Computed values

Crystal; Space group; Method; Result
CrHCl₄; C2/c; r²SCAN+U+rVV10; cell volume (Z = 4) 556.3 Å³
Y₄Pd₃Al; Pmm2; DFT (r2SCAN); "unit cell volume 184.6 Å³; number of atoms in the cell 8; volume per atom 23.08 Å³"
ordered In₀.₅Ga₀.₅P; Cmmm; N12; "unit cell volume 375.4 Å³; number of atoms in the cell 16"
SrYbSb; I4/mmm; DFT (r2SCAN); "conventional cell volume 402.2 Å³; number of formula units Z 4; volume per atom 33.52 Å³"
Cu₃GaO₆; P-3m1; DFT (r2SCAN); "conventional cell volume 101.9 Å³; number of atoms in the cell 10; volume per atom 10.19 Å³"
TaAs₂ (tantalum diarsenide); P6₄22; DFT (r2SCAN); cell volume V (Z = 3) 150.7 Å³
LiCuGa₂Se₄; I-4; DFT (r2SCAN); "volume of the conventional unit cell (16 atoms) 358.9 Å³; volume per atom 22.43 Å³"
La3CoAl3Si2; P-62m; DFT (PBEsol); "volume of the unit cell 187.5 Å³; number of atoms in the cell 9"
YCr; Pbcm; DFT (r2SCAN); "unit cell volume (Z = 40) 1882 Å³; volume per atom 23.53 Å³"
LuScO₃ (lutetium scandate); R-3; DFT (r2SCAN); "cell volume V (hexagonal axes) 378.0 Å³; number of atoms in the cell 30; volume per atom 12.60 Å³"
CsNO₂ (cesium nitrite); Cm; hybrid DFT (HSE06); "conventional cell volume 202.7 Å³; number of formula units Z 2"
CsSnI₃ (cesium tin triiodide); Cmcm; r²SCAN+rVV10; unit cell volume (Z = 4) 872.4 Å³
BaLaNiO₄; I4mm; DFT (r2SCAN); volume of the unit cell (14 atoms) 193.1 Å³
YSc₂Ru₂; P4/mbm; DFT (r2SCAN); unit cell volume (Z = 2) 193.2 Å³
Zn₈SeTe₇; Pmm2; DFT (LDA); "unit-cell volume 426.1 Å³; number of formula units Z 1"
Na₅CuO₂Se; P4/mmm; r²SCAN+rVV10; unit cell volume (Z = 1) 169.2 Å³
InGaAlAs₃; P3m1; DFT (PBE); "cell volume V (Z = 1) 153.6 Å³; volume per atom 25.59 Å³"
Sr₃OI₃Cl; P-1; r²SCAN+rVV10; "unit cell volume 539.8 Å³; number of atoms in the cell 16; volume per atom 33.74 Å³"
Mg3V2O8; Cmce; DFT (r2SCAN); "unit-cell volume (52 atoms) 572.0 Å³; volume per atom 11.00 Å³"
Na4Ce3PaSe8; R-3m; r²SCAN+rVV10; "volume of the conventional unit cell (hexagonal axes) 1301 Å³; number of atoms in the cell 48"
PbHfO₃ (lead hafnate); P2₁/m; hybrid DFT (HSE06); "cell volume V 151.1 Å³; number of formula units Z 2"
MgGeN2; R-3m; DFT (LDA); "unit cell volume (hexagonal axes) 111.9 Å³; number of atoms in the cell 12"
K₂ZnZrSeS₃; P1; DFT (r2SCAN); "unit cell volume 235.2 Å³; number of formula units Z 1; volume per atom 29.40 Å³"
LaPd; Pnma; DFT (PBEsol); "unit cell volume 195.7 Å³; number of atoms in the cell 8"
FeRu₅Ga₆; Immm; DFT (r2SCAN); "cell volume V 325.0 Å³; number of formula units Z 2; volume per atom 13.54 Å³"
Ag₂Se (silver(I) selenide); Fm-3m; PET-OMat-S (machine-learned potential); "unit-cell volume (12 atoms) 267.9 Å³; volume per atom 22.33 Å³"
ZrSSe; P-6m2; optB88-vdW; "cell volume 145.8 Å³; number of atoms in the cell 6; volume per atom 24.29 Å³"
HfLi₃CuZn; R3m; DFT (r2SCAN); "conventional cell volume (hexagonal axes) 260.6 Å³; number of atoms in the cell 18"
D022 niobium trialuminide; -; DFT (PBEsol); "conventional cell volume (Z = 2) 125.5 Å³; volume per atom 15.69 Å³"
D022-TiGa₃; -; PET-OMat-S (machine-learned potential); "conventional cell volume 127.2 Å³; number of formula units Z 2; volume per atom 15.90 Å³"
HfZr₂SiO₈; Immm; SevenNet-0+D3(BJ) (machine-learned potential); "unit cell volume 278.9 Å³; number of formula units Z 2"
NaTlO₂; R-3m; DFT (PBE); cell volume (hexagonal axes, Z = 3) 169.0 Å³